Calculated properties

Task: estimate the r2SCAN result for La₁₂In₃Bi (P4/mmm).
Answer: saturation magnetisation μ_0M_s 0.074 T and spin polarization ratio at the Fermi level 6 %

Q: What does r2SCAN shifted to the HSE06 gap give for HoTm₂YN₄ (P2/m) (remark: 4f levels left out)?
A: The theoretical onset–gap separation (E_onset − E_gap) is 0.41 eV, the absorption threshold for vertical transitions at α = 10 μm⁻¹ is 1.55 eV, the direct absorption coefficient at 589 nm is 19 per μm and the photovoltaic efficiency limit of a 0.5 μm film from direct optical transitions is 21.3 %.

Q: What does r2SCAN give for Mg₂Rh₃Te (P3̄m1)?
A: The product of resistivity and electron mean free path along the least favourable axis is 17.1 ×10⁻¹⁶ Ω m² and the spin polarization of the current is 50 %.

Task: estimate the r2SCAN result for ordered Hf₀.₅Zr₀.₅STe (P3̄m1).
Answer: density of states within about 0.2 eV of the Fermi energy 0.269 states/eV per atom

Task: estimate the r2SCAN result for Li₂PbMgCl₆ (R3).
Answer: Pb 6s PDOS per atom integrated over occupied states 2.0, centre of gravity of the occupied Pb 6s states with respect to the top of the valence band -5.73 eV, Pb 6p PDOS per atom integrated over occupied states 1.2, Cl 3p PDOS per atom integrated over occupied states 5.7 and centre of gravity of the occupied Cl 3p states with respect to the top of the valence band -1.76 eV

Q: What does r2SCAN + spin-orbit coupling give for Ca3Si2O7 (P21/c)?
A: The r2SCAN band gap with spin-orbit coupling is 5.09 eV.

Task: estimate the optB88-vdW result for Mn2Co4AlGe (R-3m).
Answer: magnetization M 1.13 μB/atom

Task: estimate the r2SCAN+rVV10 result for InAsTe₃ (P2₁/c).
Answer: shear modulus G 7 GPa and elastic modulus (E) 20 GPa

Task: estimate the r2SCAN+rVV10 result for RbNa₂AgBr₄ (Cmcm).
Answer: mh* (∥ c) 1.2 m0, hole effective mass along a 2.5 m0 and mh* (∥ b) 30 m0

Q: What does r2SCAN give for Mo₂CoNiSi₂ (F4̄3m)?
A: The volumetric mass density is 7.181 g/cm^3, the average nearest-neighbor distance is 2.365 Å, the cell parameter a is 11.06 Å and the average of the 8 shortest interatomic distances from the Co site is 2.392 Å.

Task: estimate the r2SCAN result for Hf₂Pd₅Pt₅ (C2/m).
Answer: volume 15.7 A^3/atom

Task: estimate the HSE06 result for Rb₄MgP₂ (R3̄m).
Answer: volume 41.3 A^3/atom

Q: What does r2SCAN+rVV10 give for Sc₂BiTe (R3̄m)?
A: The incompressibility is 67 GPa.

Q: What does r2SCAN give for Pb₃Ni₃O₁₁ (Pn3̄)?
A: The energy above the convex hull of competing phases is 67 meV atom⁻¹ and the total density of states (TDOS) at EF is 0.39 per eV per atom.

Q: What does HSE06 give for Bi₂NiO₆ (P4₂/mnm)?
A: The magnetization M is 0.00 μB/atom.

Task: estimate the r2SCAN+rVV10 result for FeNbS5 (P21/m).
Answer: volume 19.0 A^3/atom

Q: What does r2SCAN give for PdPtIn₂ (P4/mmm)?
A: The nearest-neighbour bond length d(Pd–In) is 2.84 Å and the nearest-neighbour bond length d(Pt–In) is 2.84 Å.

Task: estimate the r2SCAN result for CaNbSi₂O₇ (C2).
Answer: lattice vibrational free energy at 50 K 86 meV atom⁻¹, lattice vibrational free energy at 100 K 84 meV atom⁻¹, lattice vibrational free energy at 200 K 77 meV atom⁻¹, lattice vibrational free energy at 298 K 64 meV atom⁻¹, lattice vibrational free energy at 600 K -9 meV atom⁻¹ and lattice vibrational free energy at 1000 K -158 meV atom⁻¹

Q: What does r2SCAN+rVV10 give for C₂H₁₂GaN₂O₁₁P₃ (Cc)?
A: The average Bader charge of N is -1.16 e, the average Bader charge of H is 0.40 e, the average Bader charge of Ga is 2.13 e, the average Bader charge of C is 0.31 e, the average Bader charge of P is 3.88 e and the average Bader charge of O is -1.53 e.

In experiments on unstrained V2AlC (MAX phase, P63/mmc), the band gap is 0 eV (a metal, no gap).
Q: What does LDA give for V₂AlC MAX phase (P6₃/mmc) (-3% uniaxial deformation along [112̄0], cell otherwise fixed)?
A: The theoretical band gap is 0.00 eV.

Task: estimate the HSE06 result for a random substitutional alloy of B₀.₀₃₁Ga₀.₉₆₉P (F4̄3m).
Answer: theoretical Eg (with SOC) 2.19 eV, theoretical minimum direct band gap over the sampled k-points 2.84 eV and theoretical band-gap bowing 0.98 eV

Task: estimate the HSE06 result for Li2FeSiO4 (Pmn21).
Answer: theoretical smallest valence-to-conduction band separation at the same k-point 3.66 eV

Q: What does r2SCAN+U give for NaCuCoO₄ (P2/m)?
A: The mean imaginary dielectric constant ε₂ due to interband transitions at wavelengths of 800 to 2500 nm is 5.3.

In experiments on LiAl (Fd-3m), the formation enthalpy is -48.1 kJ/mol, or -0.249 eV/atom (298 K).
Task: estimate the HSEsol result for β-LiAl (Fd3̄m).
Answer: ΔEf -0.21 eV atom⁻¹

Q: What does r2SCAN+rVV10 shifted to the HSE06 gap give for C₂HAg₂ClN₂S₂ (P2₁/c)?
A: The long-wavelength refractive index is 2.10, the high-frequency dielectric constant is 4.40, the refractive index at 589 nm is 2.19, the static electronic birefringence is 0.259, the refractive-index anisotropy at 589 nm is 0.299 and the Abbe number (νd) is 14.

Task: estimate the PBEsol result for NbO₂At (Cmcm).
Answer: density of states within about 0.2 eV of the Fermi energy 0.122 states/eV per atom

Task: estimate the r2SCAN+rVV10 with HSE06 band edges result for the HoNiSb (110) (F4̄3m)/Cu₃TaS₄ (110) (P4̄3m) heterointerface (remark: 4f levels left out).
Answer: VBO (HoNiSb relative to Cu₃TaS₄) 1.41 eV and CBO (HoNiSb relative to Cu₃TaS₄) -1.03 eV

Task: estimate the r2SCAN+rVV10 with HSE06 band edges result for Fm-3m Pt(100) on Fm-3m ScN(100) (remark: this method failed a lab check: a barrier's change between two metals on one substrate).
Answer: Schottky barrier to the conduction band 0.262 eV and Schottky barrier to the valence band 0.662 eV

Q: What does r2SCAN give for Y₃IrPtAgIn₃ (P6̄)?
A: The Ag 4d PDOS per atom integrated over occupied states is 9.7, the Ag 4d-band center vs. EF (occupied states) is -5.58 eV, the In 5s PDOS per atom integrated over occupied states is 1.2, the In 5s-band center vs. EF (occupied states) is -5.94 eV, the In 5p PDOS per atom integrated over occupied states is 2.3 and the In 5p-band center vs. EF (occupied states) is -2.56 eV.

Task: estimate the r2SCAN+rVV10 result for a (010) slab of AgInTeS (Cc) (terminated by Ag over InTeS).
Answer: specific surface energy 0.44 J/m^2

Q: What does HSE06+D3(BJ) give for Ga2Sb2Te5Se (Cm) (on the lattice of Ga2Al2Te5Se)?
A: The theoretical band gap is 0.70 eV.

Q: What does r2SCAN+rVV10 give for LiCeBi2 (P4/nmm)?
A: The energy above hull (E_hull) is 0.0 meV atom⁻¹, the atomisation energy per atom is 3.58 eV atom⁻¹, the volumetric mass density is 8.56 g/cm^3 and the formation enthalpy with spin-orbit coupling is -0.807 eV atom⁻¹.